AgMg2AlTe4 in I-42m by r²SCAN+rVV10 → rms displacement at 298 K (Te, c) 0.129 Å, rms displacement at 298 K (Te, perpendicular to c) 0.126 Å